Simulation summary

LDA run on PtHfSi [F-43m, No. 216] finished: minimum optical phonon frequency ω_min at the Γ point (imaginary modes negative) = 187.7 cm-1
r2SCAN run on Ru3Ca gate on Al2O3 (remark: a learned potential made the glass; this method failed a lab check: effective work function on HfO₂) finished: effective work function = 3.40 eV
r2SCAN run on SnAg3Pd4 [I4/mmm, No. 139] finished: density of electronic states at ε_F = 0.29 per eV per atom
r2SCAN+rVV10 run on C14H14N4O6 [P-1, No. 2] finished: energy above the hull (EAH) = 181 meV per atom, atomisation energy per atom = 5.05 eV atom⁻¹, ρ = 1.71 g/cm³